Computed values

When tetragonal KIn<sub>2</sub>Bi<sub>3</sub> (No. 113) is calculated with r2SCAN meta-GGA, the ρ<sub>calc</sub> is 7.29 g/cm³, the cohesive energy is 2.30 eV/atom and the DOS at E<sub>F</sub> is 0.07 per eV per atom.
When tetragonal FeAg (No. 123) is calculated with PW91, the magnetic moment is 1.4 μB/atom.